Crystal, Case, Theory, "Energy of the lowest-lying structure found with net charge 0 and pair distance 3.15 Å, referenced to the closest pair [eV]", "Energy of the lowest-lying structure found with net charge 0 and pair distance 3.61 Å, referenced to the closest pair [eV]", "Energy of the lowest-lying structure found with net charge 0 and pair distance 4.4 Å, referenced to the closest pair [eV]"
4H-SiC, complex of sulfur on the carbon site and magnesium on the silicon site, r2SCAN meta-GGA, 0.55, 1.05, 1.20